With r²SCAN+U, we obtain for nickel ultraphosphate (No. 2) a cell volume V (64 atoms) of 782.7 Å³.
With optB88-vdW, we obtain for BaTi$_{2}$Te$_{4}$ (No. 10) a cell volume V of 229.4 Å³, a number of atoms in the cell of 7 and a volume per atom of 32.77 Å³.
Calculations on NaLiClI (R3m) with DFT-PBE yield a unit cell volume (hexagonal axes) of 306.0 Å³ and a number of formula units Z of 3.
Calculations on In5P4Sb (I-4) with PET-OMat-S (machine-learned potential) yield a conventional cell volume (20 atoms) of 564.2 Å³.